Task: estimate the r2SCAN+rVV10 result for Cs2Cr3P3 (Amm2, #38).
Answer: magnetic moment per formula unit 2.51 μB

Task: estimate the r²SCAN result for ScHfCu2 (Fm-3m, #225).
Answer: magnetic moment per formula unit 0.00 μB